DFT results

At the RPBE level, Heusler Pd$_2$TiIn shows a unit cell volume (16 atoms) of 276.2 Å³.

According to SevenNet-0 (machine-learned potential), CoNi$_5$ (P-62m, hexagonal) has a volume of the unit cell (Z = 1) of 65.38 Å³ and a volume per atom of 10.90 Å³.